triclinic NaSeO<sub>4</sub> [P-1] by MACE-MPA-0 (machine-learned potential) => K<sub>0</sub> 28 GPa